When ordered LaRuGe0.5Si0.5 (space group P4mm, #99) is calculated with r²SCAN, the electronic density of states near the Fermi level (within about 0.4 eV) is 0.653 states/eV per atom.